Computed values

[r²SCAN+rVV10] monoclinic GaSb3SeTe5 (No. 6): cell volume (Z = 1) = 308.5 Å³